## Hf₂AgZn₆ in #191
r²SCAN results
principal EFG component Vzz at the Zn site: -6.79 ×10²¹ V/m²
asymmetry parameter η of the Zn EFG tensor: 0.37
abs(CQ) for Zn: 20.0 MHz
highest NQR transition frequency for Zn: 5.86 MHz

## Rb₃PuBr₇ in #8
r²SCAN+rVV10 results
ΔE_hull: 57 meV/atom
energy of cohesion: 3.31 eV per atom
density: 4.17 g/cm3
formation enthalpy with spin-orbit coupling: -1.812 eV per atom

## CsAuS2O8 in P-1, on the lattice of RbAuS2O8
HSE06 results
mean distance to the closest neighbouring atom: 1.645 Å
average distance from the Cs site to its 12 nearest neighbors: 3.238 Å

## NdCuS₂ in #14, antisite copper on the neodymium sublattice, in the growth limit that most favours this defect
r²SCAN with HSE06 band edges results
defect formation energy ΔHD,q (q = -1, EF = EV): 2.13 eV
defect formation energy ΔHD,q (q = -2, EF = EV): 3.23 eV

## Cr₂TaTe₆ in #12
HSE06 results
theoretical VBM–CBM gap: 0.00 eV

## Sr2TaNbO6 in Fm-3m
r²SCAN results
enthalpy of formation: -3.12 eV per atom

## MoPt₃Zn₂ in #123
r²SCAN results
volume: 14.5 A^3/atom

## HfSn₂F₈ in #12
r²SCAN+rVV10 and r²SCAN results
electron Fröhlich coupling constant: 6.50
hole Fröhlich coupling constant: 6.60
mean polar LO phonon energy: 46 meV